ZrSc2Ti3Sn3 (space group Amm2) by PBEsol => volume of the unit cell 369.3 Å³, number of formula units Z 2
Br₅NaPb₂ (space group C2/c) by r2SCAN+rVV10 => volume of the unit cell 943.0 Å³, number of atoms in the cell 32
NiPtZr₂ (space group Amm2) by PET-OMat-S (machine-learned potential) => unit cell volume (Z = 2) 145.1 Å³, volume per atom 18.14 Å³
C10H16Br6In2P2 (space group Pm) by r2SCAN+rVV10 => volume of the conventional unit cell 579.6 Å³, number of formula units Z 1
AlPd₅Ti₄ (space group Pmmm) by r2SCAN => conventional cell volume (10 atoms) 152.5 Å³, volume per atom 15.25 Å³
CuLa₂ (space group I4/mcm) by vdW-DF-cx (remark: doubtful: it relaxed to a cell whose proportions differ from the given one's by over 8%) => unit-cell volume 318.6 Å³, number of atoms in the cell 12, volume per atom 26.55 Å³
Al₂Co₃Ga₂ (space group R-3m) by r2SCAN => unit-cell volume (hexagonal axes, 21 atoms) 270.7 Å³
AlGa₃Ir₂Mn₄Pt₂Rh₄ (space group Fmm2) by SevenNet-0 (machine-learned potential) => unit cell volume 909.1 Å³, number of formula units Z 4
SSe₅Si₃ (space group P4₂/m) by r2SCAN => unit cell volume 1454 Å³, number of atoms in the cell 36
In₄MgPd₂Sr (space group Immm) by HSE06 => cell volume V (16 atoms) 371.8 Å³
Ca₂GaNi (space group R3m) by r2SCAN => cell volume V (hexagonal axes) 327.4 Å³, number of formula units Z 3, volume per atom 27.28 Å³
Au₂CdSnTe₄ (space group I-42m) by PET-MAD-S 1.6 (machine-learned potential) => unit cell volume 532.4 Å³, number of atoms in the cell 16
GaPtY (space group Pnma) by r2SCAN => unit-cell volume (12 atoms) 233.3 Å³
Hf₈Li₁₅N₁₆ (space group P3m1) by r2SCAN => volume of the conventional unit cell 394.3 Å³, number of formula units Z 1
HfO₆PbSnSr (space group Pmmm) by r2SCAN+rVV10 => unit cell volume (10 atoms) 136.3 Å³
GaNaS₅Zn₃ (space group P2₁3) by r2SCAN+rVV10 => unit-cell volume (Z = 4) 786.0 Å³
B₂H₆Sr (space group R3m) by r2SCAN+rVV10 => unit cell volume (hexagonal axes, Z = 3) 274.6 Å³
cubic Heusler Mn3Ge (space group Fm-3m) by PBE (remark: doubtful) => cell volume V (Z = 4) 191.0 Å³
BaGe₂IrRu (space group I-4m2) by SevenNet-0 (machine-learned potential) => unit cell volume (Z = 2) 217.6 Å³
As₃GeZn₂ (space group Cm) by r2SCAN => unit cell volume 267.6 Å³, number of formula units Z 2
KBa2BiO5 (space group Immm) by SG4 => cell volume V (Z = 2) 335.0 Å³
herzenbergite (SSn) by LDA => unit cell volume 185.7 Å³, number of formula units Z 4, volume per atom 23.21 Å³
pyr-F₃Fe by r2SCAN+U => volume of the conventional unit cell (64 atoms) 1113 Å³, volume per atom 17.39 Å³
Ba3Ni2O5 (space group Cmmm) by rigid-ion Morse (force field) (remark: doubtful: it relaxed to a cell whose proportions differ from the given one's by over 8%) => unit cell volume (Z = 2) 323.6 Å³